Simulation summary

TlBr (P63/mmc) | HSE06 | unit-cell volume (4 atoms): 153.7 Å³
Bi₂CuFeAg₂O₈ (No. 81) | PBEsol | unit-cell volume: 203.7 Å³ | number of atoms in the cell: 14